Computed values

NbTaC2 [P4/mmm] by PET-OMAD-S (machine-learned potential) => unit cell volume 43.93 Å³, number of formula units Z 1
Ti2TaAl3 [Cmmm] by PET-OMat-S (machine-learned potential) => cell volume V (Z = 2) 196.2 Å³, volume per atom 16.35 Å³
WTaN2 [P-3m1] by SevenNet-l3i5 (machine-learned potential) => unit cell volume 42.41 Å³, number of atoms in the cell 4
Na [Im-3m] by AM05 => unit cell volume 74.45 Å³, number of atoms in the cell 2